DFT results

Crystal & Space group & Method & Result \\
\hline
Y2NiGaGe5 & Amm2 & DFT-r2SCAN & energy above hull 35 meV/atom; cohesive energy 4.45 eV/atom; states at Fermi level 0.36 per eV per atom; unenhanced Sommerfeld coefficient 7.74 mJ/(mol K²); density 6.43 g/cm³ \\
Zr3AuZn2 & P4/mmm & DFT-r2SCAN & energy above hull 48 meV/atom; cohesive energy 4.27 eV/atom; states at Fermi level 0.72 per eV per atom; unenhanced Sommerfeld coefficient 10.26 mJ/(mol K²); density 8.82 g/cm³; formation energy with spin-orbit coupling -0.378 eV/atom \\